HSE12s run on cubic Ta-In compound Ta3In [Pm-3n] finished: calculated electronic band gap = 0.00 eV
HSE run on hexagonal ZnMgSSe [P63mc], at 2 GPa finished: calculated electronic band gap = 3.25 eV
HSE run on trigonal Ba3Fe2ScO9 (barium iron scandium oxide) [P-3m1] finished: calculated electronic band gap = 0.00 eV
LDA run on rhombohedral Ge4C [R3m], +3% biaxial (0001) strain at constant perpendicular cell length finished: calculated electronic band gap = 0.00 eV
GGA-PBEsol run on tetragonal vanadium disulfide [P42/mnm] finished: calculated electronic band gap = 0.00 eV
SOGGA11-X run on rhombohedral BiCaBaSbO6 [R3] finished: calculated electronic band gap = 5.21 eV
HSE run on C12H16O4 [P-1] finished: calculated electronic band gap = 5.03 eV
HSE run on orthorhombic FrGd2F7 (francium gadolinium fluoride) [Cmmm] finished: calculated electronic band gap = 8.35 eV
HSE run on C19H10BrCl3O [P-1] finished: calculated electronic band gap = 2.99 eV
r²SCANh run on tetragonal Al8Ag16B7PSe32 [P-4] finished: calculated electronic band gap = 1.66 eV
GGA-PBEsol run on V3Co2Pd2Cu [P4/mmm] finished: calculated electronic band gap = 0.00 eV
HSE run on Ba3Nb3HO8 [C2/m] finished: calculated electronic band gap = 0.00 eV